First-principles data

| Formula | Symmetry | Functional | Result |
|---|---|---|---|
| Al2InN3 | P3m1 | MACE-MPA-0 (machine-learned potential) | unit-cell volume (Z = 1) 73.38 Å³ |
| V5Mn2O8 | C2/m | r2SCAN+U | volume of the conventional unit cell (Z = 2) 326.7 Å³; volume per atom 10.89 Å³ |